DFT results

According to r2SCAN+rVV10 shifted to the HSE06 gap, BaCdS2 in Pnma has a refractive index at long wavelengths of 2.34, an electronic permittivity of 5.46, a refractive index at 589 nm of 2.48, a birefringence at long wavelengths of 0.012, a birefringence at 589 nm of 0.027 and an onset of direct absorption at 1 per μm of 2.89 eV.

According to WC, GaNi₂Sb in P6̄m2, no. 187 has a computed band gap of 0.00 eV.